First-principles data

## HfTi3N4 [Cmmm]
PBEsol results
cell volume (16 atoms): 157.9 Å³